Computed values

When Bi2Pb2Te5 [No. 164] is calculated with r2SCAN+rVV10, the plasma frequency is 0.93 eV, the rms Fermi velocity is 4.30 ×10⁵ m/s, the resistivity times mean free path is 263 ×10⁻¹⁶ Ω m², the lowest plasma frequency is 0.52 eV, the highest plasma frequency is 1.08 eV and the resistivity times mean free path along best axis is 198 ×10⁻¹⁶ Ω m².

When Pt12Cr3Ta [No. 123] is calculated with r2SCAN, the plasma frequency is 3.69 eV, the rms Fermi velocity is 2.72 ×10⁵ m/s, the resistivity times mean free path is 11.8 ×10⁻¹⁶ Ω m², the lowest plasma frequency is 3.00 eV, the highest plasma frequency is 3.99 eV and the resistivity times mean free path along best axis is 10.1 ×10⁻¹⁶ Ω m².

We ran r2SCAN+rVV10 on Bi2NiY6 [No. 189] and found that its plasma frequency is 2.22 eV, its rms Fermi velocity is 3.05 ×10⁵ m/s, its resistivity times mean free path is 33.0 ×10⁻¹⁶ Ω m², its lowest plasma frequency is 1.41 eV, its highest plasma frequency is 3.28 eV and its resistivity times mean free path along best axis is 15.9 ×10⁻¹⁶ Ω m².

We ran r2SCAN on Ni2Sc2Ge [No. 15] and found that its plasma frequency is 2.73 eV, its rms Fermi velocity is 2.73 ×10⁵ m/s, its resistivity times mean free path is 19.6 ×10⁻¹⁶ Ω m², its lowest plasma frequency is 2.29 eV, its highest plasma frequency is 2.97 eV and its resistivity times mean free path along best axis is 16.9 ×10⁻¹⁶ Ω m².